PBEsol+DMFT predicts that Ti3NbAl2 (P4/mmm) has a Sommerfeld constant of 11.922 mJ/(mol K²).

r²SCAN predicts that Y2CoPtSi4 (Amm2) has a convex hull distance ΔE_hull of 36 meV per atom, an atomization energy per atom of 5.57 eV atom⁻¹, a Fermi-level density of states of 0.41 per eV per atom, a γ_bare of 7.76 mJ/(mol K²), a crystal density of 6.63 g/cm³ and a formation energy per atom including spin-orbit coupling of -0.897 eV atom⁻¹.

In the lab, V2O4 (P21/c) shows a heat capacity of 115.4 J/(mol K) (298.15 K). In the lab, V2O4 (alpha, P21/c) shows a standard entropy of 102.5 J/(mol K) (298 K). harmonic phonons in HSE06 (with PBEsol+U's Born charges) gives VO2 (No. 5) (element: V) an upper edge divided by lower edge of the lowest-frequency gap in the HSE06 phonon spectrum (set to 1 without a gap) of 1.09, a harmonic ZPVE at the HSE06 level of 78.2 meV per atom, a phonon entropy at 298 K calculated with the HSE06 hybrid functional of 46.5 J/(mol K), a heat capacity at 298 K in the harmonic approximation (HSE06) of 53.1 J/(mol K), an average vibrational frequency of V (HSE06) of 338 1/cm and a V mean force constant ⟨F⟩ from HSE06 of 454 N/m.

r²SCAN gives Y6C4Te (No. 63) a convex hull distance ΔE_hull of 54 meV per atom, an atomization energy per atom of 5.85 eV atom⁻¹, a Fermi-level density of states of 0.22 per eV per atom, a γ_bare of 5.6 mJ/(mol K²), a crystal density of 5.40 g/cm³ and a formation energy per atom including spin-orbit coupling of -0.627 eV atom⁻¹.

r²SCAN gives Y4As3Se (No. 139) a convex hull distance ΔE_hull of 1 meV per atom, an atomization energy per atom of 5.38 eV atom⁻¹, a Fermi-level density of states of 0.21 per eV per atom, a γ_bare of 4.00 mJ/(mol K²) and a crystal density of 5.60 g/cm³.

r²SCAN predicts that FeAlGe (No. 107) has a convex hull distance ΔE_hull of 122 meV per atom, an atomization energy per atom of 4.09 eV atom⁻¹, a Fermi-level density of states of 0.23 per eV per atom, a γ_bare of 1.62 mJ/(mol K²) and a crystal density of 6.57 g/cm³.

r²SCAN gives Ca2LaCo4Ga2 (C2/m) a convex hull distance ΔE_hull of 139 meV per atom, an atomization energy per atom of 3.79 eV atom⁻¹, a Fermi-level density of states of 0.51 per eV per atom, a γ_bare of 10.89 mJ/(mol K²) and a crystal density of 5.68 g/cm³.

PBEsol+DMFT predicts that RhSn (No. 221) has a Sommerfeld constant of 3.724 mJ/(mol K²).

r²SCAN, harmonic predicts that Sc2Te (No. 62) has a r2SCAN vibrational entropy at 298 K of 102.9 J/(mol K), a highest optical phonon frequency at the Gamma point calculated with r2SCAN without LO/TO splitting of 246 1/cm, a r2SCAN most negative phonon frequency (0 if no imaginary modes) of 0 1/cm, a r2SCAN-calculated lowest optical vibrational frequency at Γ (minus sign for imaginary modes) of 42 1/cm, a mode-averaged phonon frequency ω_avg from the r2SCAN meta-GGA of 159 1/cm and a phonon zero-point energy computed with the r2SCAN functional of 29.5 meV per atom.

r²SCAN predicts that Tl2P2S6 (No. 71) has a vibrational entropy at 50 K of 92 J/(mol K), a vibrational entropy at 100 K of 176 J/(mol K), a vibrational entropy at 200 K of 294 J/(mol K), a vibrational entropy at 298 K of 376 J/(mol K), a vibrational entropy at 600 K of 537 J/(mol K) and a vibrational entropy at 1000 K of 661 J/(mol K).

In the lab, Ca3Al (amorphous) shows a Sommerfeld coefficient of 2.54 ×10⁻⁴ k_B/K per atom (low-temperature specific heat) and a density of 1.8 g/cm³. r²SCAN predicts that Ca3Al (No. 63) has a convex hull distance ΔE_hull of 45 meV per atom, an atomization energy per atom of 2.58 eV atom⁻¹, a Fermi-level density of states of 0.52 per eV per atom, a γ_bare of 4.88 mJ/(mol K²) and a crystal density of 1.75 g/cm³.

r²SCAN predicts that PdInSb (F-43m) has a convex hull distance ΔE_hull of 34 meV per atom, an atomization energy per atom of 3.42 eV atom⁻¹, a Fermi-level density of states of 0.32 per eV per atom, a γ_bare of 2.25 mJ/(mol K²), a crystal density of 8.40 g/cm³ and a formation energy per atom including spin-orbit coupling of -0.398 eV atom⁻¹.